We ran r2SCAN+rVV10 on CdBeSe2 (Pna21, No. 33) and found that its cell volume V (Z = 4) is 352.0 Å³. When Na3SbS4 (C2, No. 5) is calculated with DFT-LDA, the unit cell volume is 2692 Å³ and the number of atoms in the cell is 112. When ZrPd2Zn (I4/mmm, No. 139) is calculated with r2SCAN+SOC, the conventional cell volume is 128.3 Å³, the number of atoms in the cell is 8 and the volume per atom is 16.04 Å³. When Mg8La (I4/mmm, No. 139) is calculated with SevenNet-0 (machine-learned potential) (remark: doubtful: it relaxed to a cell whose proportions differ from the given one's by over 8%), the volume of the unit cell is 452.8 Å³ and the number of atoms in the cell is 18. We ran r2SCAN+rVV10 on ordered Sn0.125Ge0.875Te (R3m, No. 160) and found that its unit cell volume (hexagonal axes) is 1339 Å³ and its number of atoms in the cell is 48. When cubic BaCl2 (Fm-3m, No. 225) is calculated with r2SCAN+D3(BJ), the cell volume V (12 atoms) is 390.3 Å³ and the volume per atom is 32.53 Å³. When B4P3Sb (I-42m) is calculated with hybrid DFT (HSE06), the unit-cell volume (16 atoms) is 206.1 Å³. We ran r2SCAN+D3(BJ) on Na2H6PtO6 (P-3, No. 147) and found that its unit-cell volume (15 atoms) is 130.5 Å³. We ran DFT (r2SCAN) on Au5Cd4 (I4/mmm, No. 139) and found that its cell volume V (18 atoms) is 338.2 Å³. We ran r2SCANh on Cs2HgSn3Se8 (P212121, No. 19) and found that its volume of the conventional unit cell is 1978 Å³ and its number of formula units Z is 4. When InFeB2O6 (R-3, No. 148) is calculated with DFT (PBEsol) (remark: not the ground state), the volume of the conventional unit cell (hexagonal axes) is 291.3 Å³, the number of formula units Z is 3 and the volume per atom is 9.708 Å³. We ran MACE-MPA-0 (machine-learned potential) on Mg2Hg4S5Se (P3m1) and found that its unit cell volume is 317.4 Å³ and its number of formula units Z is 1. We ran DFT (r2SCAN) on Sc3Hf2 (C2/c) and found that its cell volume V is 468.8 Å³, its number of formula units Z is 4 and its volume per atom is 23.44 Å³. We ran PET-MAD-S 1.6 (machine-learned potential) on WAl5 (P6322, No. 182) and found that its unit-cell volume is 180.9 Å³ and its number of atoms in the cell is 12. We ran rigid-ion Morse (force field) on GeO2 (C2/m, No. 12) (remark: doubtful: it relaxed to a cell whose proportions differ from the given one's by over 8%) and found that its unit-cell volume is 271.3 Å³, its number of atoms in the cell is 24 and its volume per atom is 11.30 Å³. We ran PET-OMat-S (machine-learned potential) on IrRhZnGe (F-43m) and found that its unit cell volume (Z = 4) is 225.5 Å³ and its volume per atom is 14.09 Å³.